First-principles data

[GFN1-xTB (tight binding)] tetragonal ordered PbTe₀.₅Se₀.₅ (space group #123) (remark: doubtful: the cell and its end members may not have kept one structure): energy of mixing from PbSe and PbTe in the Fm-3m structure = 39.52 meV/atom
[PBEsol] cubic ordered PbTe₀.₇₅Se₀.₂₅ (space group #221) (remark: doubtful: the cell and its end members may not have kept one structure): energy of mixing from PbSe and PbTe in the Fm-3m structure = 22.73 meV/atom